Simulation summary

Within r2SCAN+rVV10, AgHg2BS4 in Pmn21 is found to have a density of 6.57 g/cm^3, a ΔE vs. competing phases of 22 meV per atom and an atomisation energy per atom of 3.19 eV per atom.
SmCrB4 in Pbam was studied in DFT (r2SCAN), where its density equals 6.64 g/cm^3, its ΔE vs. competing phases equals -66 meV per atom and its density of states at the Fermi level equals 0.05 per eV per atom.
Within r2SCAN+rVV10, Ta2O5–TiO2–SiO2 glass (66.7 mol% Ta2O5, 21.7 mol% TiO2, 11.7 mol% SiO2) (remark: a learned potential made the glass) is found to have a density of 6.74 g/cm^3.
Within DFT (r2SCAN), Sc2SbSe in Pmmn is found to have a density of 5.16 g/cm^3, a ΔE vs. competing phases of 33 meV per atom, an atomisation energy per atom of 4.74 eV per atom and a density of states at the Fermi level of 0.44 per eV per atom.
Within r2SCAN+rVV10, Ge19As24Sb11Se46 glass (at.%) (remark: a learned potential made the glass) is found to have a density of 4.731 g/cm^3, an E of 22.804 GPa, an average number of nearest neighbors per atom of 2.743, a mean bond distance of 2.482 Å and an energy of formation from the elements of -0.100 eV per atom.
Within DFT (PBEsol), Hf2Ta2C2SbP in P-6m2 is found to have a density of 12.43 g/cm^3, a ΔE vs. competing phases of 38 meV per atom and a density of states at the Fermi level of 0.428 per eV per atom.
WCr4Pt in F-43m was studied in DFT (r2SCAN), where its density equals 12.8 g/cm^3.
Sr4Zr3TiO12 in P4/mmm was studied in DFT (r2SCAN), where its density equals 5.23 g/cm^3, its ΔE vs. competing phases equals 55 meV per atom and its atomisation energy per atom equals 6.65 eV per atom.
amorphous Ga21Se79 was studied in r2SCAN+rVV10 (remark: a learned potential made the glass), where its density equals 4.473 g/cm^3, its E equals 19.202 GPa, its average number of nearest neighbors per atom equals 2.582, its mean bond distance equals 2.402 Å and its energy of formation from the elements equals -0.256 eV per atom.
Ti5Mn4 in P-3m1 was studied in DFT (r2SCAN), where its density equals 5.73 g/cm^3, its ΔE vs. competing phases equals 10 meV per atom, its atomisation energy per atom equals 4.14 eV per atom and its density of states at the Fermi level equals 0.83 per eV per atom.
Within r2SCAN+rVV10, Al0.39Si0.31Hf0.21Zr0.09O0.72N0.72 glass (remark: a learned potential made the glass) is found to have a density of 5.02 g/cm^3.
Li2AuGa in F-43m was studied in DFT (r2SCAN), where its density equals 7.93 g/cm^3, its ΔE vs. competing phases equals -27 meV per atom, its atomisation energy per atom equals 2.88 eV per atom and its density of states at the Fermi level equals 0.28 per eV per atom.
Li2BiIO5 in P1 was studied in DFT (r2SCAN), where its density equals 5.93 g/cm^3, its ΔE vs. competing phases equals 67 meV per atom and its atomisation energy per atom equals 3.59 eV per atom.
bixbyite In2O3 ((001)-plane biaxial strain: +1.2%) was studied in DFT (r2SCAN), where its density equals 6.956 g/cm^3, its average nearest-neighbour interatomic distance equals 2.148 Å, its distance from indium to the closest atom in its first coordination shell equals 2.143 Å, its maximum distance from In to its first-shell neighbors equals 2.238 Å and its relative change in the (001) interplanar spacing equals -1.206 %. Experimentally, unstrained In2O3 (cubic bixbyite, Ia-3) has a density of 7.17 g/cm³ (298 K).
Within DFT (r2SCAN), Mn9Ir4Pd7 in P4/m is found to have a density of 11.63 g/cm^3, a ΔE vs. competing phases of 60 meV per atom, an atomisation energy per atom of 4.75 eV per atom and a density of states at the Fermi level of 0.61 per eV per atom.
Within DFT (r2SCAN), non-crystalline Ni55Co6B39 (at.%) (remark: a learned potential made the glass) is found to have a density of 7.709 g/cm^3, an average number of nearest neighbors per atom of 11.453, a mean bond distance of 2.287 Å and an energy of formation from the elements of -0.154 eV per atom.